Calculated properties

When the hexagonal Ni2AsTe2 (0001) surface (P6_3/mmc) is calculated with RPBE, the RPBE-calculated adsorption energy E_ads for COOH is 1.05 eV and the RPBE-calculated adsorption energy E_ads for HCOO is 0.53 eV.